Simulation summary

* Mn₂IrO₄ in No. 65: HSE06 electronic density of states near the Fermi level (within about 0.4 eV) 0.194 states/eV per atom, spin polarisation near the Fermi level 95.94 %, largest atomic spin magnetic moment 4.166 Bohr magnetons